Computed values

| crystal | space group | functional | result |
|---|---|---|---|
| Ga5ZnSr2 | Cmcm | DFT-r2SCAN | Zn 3d orbital occupancy per atom 10; band center ε_3d − E_F of occupied Zn states -7.41 eV; Ga 4s orbital occupancy per atom 1.2; band center ε_4s − E_F of occupied Ga states -6.22 eV; Ga 4p orbital occupancy per atom 2.4; band center ε_4p − E_F of occupied Ga states -2.72 eV |
| Pd9NbSb2 | P4/mmm | DFT-r2SCAN | Nb 4d orbital occupancy per atom 3.9; band center ε_4d − E_F of occupied Nb states -3.54 eV; Pd 4d orbital occupancy per atom 9.3; band center ε_4d − E_F of occupied Pd states -3.27 eV; Sb 5s orbital occupancy per atom 1.6; band center ε_5s − E_F of occupied Sb states -10.13 eV |
| CrNaK2O4 | I-4 | r²SCAN+U | K 3p orbital occupancy per atom 5.9; centroid of the occupied K 3p PDOS (E_VBM = 0) -14.18 eV; Cr 3d orbital occupancy per atom 3.9; centroid of the occupied Cr 3d PDOS (E_VBM = 0) -4.93 eV; O 2p orbital occupancy per atom 5.0; centroid of the occupied O 2p PDOS (E_VBM = 0) -3.79 eV |
| filled skutterudite Fe4NaSb12 | - | DFT-r2SCAN | Fe 3d orbital occupancy per atom 7.0; band center ε_3d − E_F of occupied Fe states -1.91 eV; Sb 5s orbital occupancy per atom 1.7; band center ε_5s − E_F of occupied Sb states -9.32 eV; Sb 5p orbital occupancy per atom 3.4; band center ε_5p − E_F of occupied Sb states -3.08 eV |